Calculations on amorphous P0.7Ta0.3O2.5 on GaN with DFT (r2SCAN) (remark: a learned potential made the glass) yield a dielectric film density of 3.356 g cm⁻³ and an ion-clamped dielectric constant of the insulator of 2.504.

Calculations on LaCe2In2 in Imm2 (+0.8% uniaxial strain along [100]) with DFT (r2SCAN) yield a density of states N(E) averaged over approximately E_F ± 0.2 eV of 1.115 states/eV per atom, a spin polarisation of the electronic states near the Fermi level of 49.80 % and a maximum site-projected spin moment of 0.931 μ_B.